ilmenite-type ZnTiO3 in R-3, (0001) surface by the study of adsorption in HSE06 (starting from r2SCAN's structures) => OH adsorption energy (HSE06) 2.39 eV